Computed values

- CoNbY in P-62m: r²SCAN conventional cell volume 171.1 Å³, number of formula units Z 3